La2AgAuZn4 (space group Amm2) by r²SCAN → shear modulus 23.9 GPa, Young's modulus 64.7 GPa, Poisson ratio 0.36, density 8.47 g/cm³, hydrostatic bulk modulus 74.9 GPa, universal anisotropy index 1.3